Crystal  Space group  Functional  Result
C54 TiGe2  No. 70  r2SCAN meta-GGA  conventional cell volume 380.0 Å³; number of atoms in the cell 24
triclinic Li4CrO5  No. 2  r2SCAN meta-GGA  unit cell volume 166.6 Å³; number of formula units Z 2
ZnAl2O4 spinel  -  PBE0  cell volume (56 atoms) 527.5 Å³
cubic InN  No. 205  r2SCAN meta-GGA  unit cell volume 231.9 Å³; number of atoms in the cell 16; volume per atom 14.49 Å³
hexagonal Si3(BO3)N3  No. 176  r2SCAN meta-GGA  unit cell volume (Z = 2) 220.0 Å³; volume per atom 11.00 Å³
rhombohedral BiTiOsO6  No. 146  HSE06 hybrid DFT  cell volume V (hexagonal axes, Z = 3) 347.8 Å³
monoclinic Ba5SrSO5  No. 8  SevenNet-0 (machine-learned potential)  volume of the unit cell (24 atoms) 556.9 Å³
Li2AuBr3  R-3m  r2SCAN+rVV10  volume of the unit cell (hexagonal axes) 421.0 Å³; number of atoms in the cell 18; volume per atom 23.39 Å³
Al3BN3P  P3m1  DFT-LDA  unit cell volume (Z = 1) 85.75 Å³
triclinic Mg13Zn5Te6O36  No. 1  r2SCAN meta-GGA  cell volume V (60 atoms) 664.8 Å³
CoAl2B6  R-3m  r2SCAN meta-GGA  volume of the unit cell (hexagonal axes, Z = 3) 222.5 Å³
Cd2Zn3O5  R3m  GGA-PBE  unit cell volume (hexagonal axes) 420.8 Å³; number of formula units Z 3; volume per atom 14.03 Å³